Computed values

Ti4C2AsSe (space group P-6m2); optB88-vdW; DOS within ~0.4 eV of E_F 0.489 states/eV per atom
triclinic C18H24I2 (space group #2); r2SCAN+rVV10 shifted to the HSE06 gap; refractive index in the long-wavelength limit 1.84; ion-clamped dielectric constant 3.37; optical constant n at 589 nm 1.87; static electronic birefringence 0.248; birefringence (λ = 589 nm) 0.291; reciprocal dispersive power 31
tetragonal ZrRh5Ga4 intermetallic (space group #123); r2SCAN; elastic stiffness C11 309 GPa; elastic stiffness C12 145 GPa; elastic stiffness C13 151 GPa; elastic stiffness C33 330 GPa; elastic stiffness C44 81.0 GPa; elastic stiffness C66 77.5 GPa
hexagonal CaPt2In intermetallic (space group #194); PBEsol; formation energy from the elements -0.70 eV per atom
rhombohedral strontium yttrium telluride SrYTe2 (space group #166); r2SCAN; atomic volume 32.8 Å³/atom
tetragonal MnPtCu2 intermetallic (space group #123); r2SCAN; formation energy from the elements -0.32 eV per atom
monoclinic barium calcium chromium fluoride BaCaCrF7 (space group #13); r2SCAN+U shifted to the HSE06 gap; direct absorption onset at α = 1 μm⁻¹ 6.09 eV; calculated absorption onset energy minus bandgap 0.16 eV; direct absorption onset at α = 10 μm⁻¹ 8.83 eV; direct contribution to the absorption coefficient at 589 nm 0.00 per μm; ideal PCE at 0.5 μm absorber thickness (direct transitions only) 0.0 %
orthorhombic iron gallium boride Fe5Ga2B2 (space group #64); r2SCAN; ρ 7.50 g/cm³
tetragonal BMg3N3 (space group #123); r2SCAN; rms displacement of Mg along c at 298 K 0.078 angstrom; rms displacement of Mg perpendicular to c at 298 K 0.077 angstrom; rms displacement of B along c at 298 K 0.087 angstrom; rms displacement of B perpendicular to c at 298 K 0.076 angstrom; rms displacement of N along c at 298 K 0.081 angstrom; rms displacement of N perpendicular to c at 298 K 0.080 angstrom
(101) orthorhombic BC4NaO8 surface (space group #63), outermost layer half a plane of O, subsurface half a plane of O, half a plane of C, half a plane of NaB, half a plane of C, half a plane of O, half a plane of O and 2 O; r2SCAN; calculated surface band gap 3.84 eV
monoclinic C14H10N4S2 (space group #14); r2SCAN+rVV10; S 3p PDOS per atom integrated over occupied states 3.8; occupied S 3p band center relative to the valence band maximum -4.26 eV
orthorhombic plutonium ruthenium boride PuRuB2 (space group #62); r2SCAN; net magnetization 1.07 Bohr magnetons per atom